Calculated properties

Cs2F6FeNa [Fm-3m, cubic] by r2SCAN+U shifted to the HSE06 gap => direct-transition absorption onset at α = 10 × 10⁴ cm⁻¹ 6.13 eV, absorption coefficient at 589 nm from direct transitions 0.00 per μm, limiting efficiency of a 0.5-micrometre-thick solar cell based on the direct absorption spectrum 0.0 %
K2CdNiF6 [Fm-3m] by r2SCAN+U shifted to the HSE06 gap => direct-transition absorption onset at α = 10 × 10⁴ cm⁻¹ 7.07 eV, absorption coefficient at 589 nm from direct transitions 0.00 per μm, limiting efficiency of a 0.5-micrometre-thick solar cell based on the direct absorption spectrum 0.0 %